{"compound": "Rb2K2OI2", "space_group": "I4/mmm", "method": "r2SCAN+rVV10 with HSE06 band edges", "remark": "only lower bounds", "n-type doping limit below the CBM [eV]": -0.45}
{"compound": "melt-quenched amorphous (ZrO2)0.758(Ta2O5)0.205(Nb2O5)0.037", "method": "r2SCAN+rVV10", "remark": "a learned potential made the glass", "mean Born charge of Nb [e]": 5.67, "mean Born charge of O [e]": -2.54, "mean Born charge of Ta [e]": 6.02, "mean Born charge of Zr [e]": 5.33}
{"compound": "CaIrF6", "space_group": "R-3", "method": "r²SCAN", "energy above hull (E_hull) [meV atom⁻¹]": 0.0, "E_coh per atom [eV/atom]": 4.45, "ρ_calc [g/cm³]": 4.81, "E_form (SOC) [eV/atom]": -2.675, "cohesion energy calculated with SO coupling [eV/atom]": 4.39}
{"compound": "junction between InAs and Cd0.75Mg0.25S0.5Se0.5, coherently strained to (110)-oriented InAs", "method": "HSE06 + spin-orbit coupling", "valence band discontinuity ΔEv (positive if higher in InAs) [eV]": 1.18, "calculated band gap Eg of InAs [eV]": 0.300, "calculated band gap Eg of Cd0.75Mg0.25S0.5Se0.5 [eV]": 1.95}
{"compound": "GeI2 on SnSe2", "method": "r2SCAN+rVV10", "binding energy per unit area [meV Å⁻²]": 11.2, "van der Waals gap [angstrom]": 3.62, "interface dipole Δ [eV]": -0.0847}
{"compound": "FeSn2(BO3)2", "space_group": "C2/m", "method": "HSE06", "maximum absolute local magnetic moment on Fe (atomic-sphere integration) [Bohr magnetons]": 3.46}
{"compound": "GeSb4Se4", "space_group": "P-3m1", "method": "r2SCAN+rVV10", "shear modulus [GPa]": 22.2, "Young's modulus [GPa]": 55.0, "Poisson ratio": 0.24, "ρ_calc [g/cm³]": 5.94, "inverse volume compressibility [GPa]": 29.4, "Ranganathan–Ostoja-Starzewski anisotropy index": 2.7}
{"compound": "CuHF3", "space_group": "P21/c", "method": "r²SCAN", "conduction-band effective mass [mₑ]": 26.00}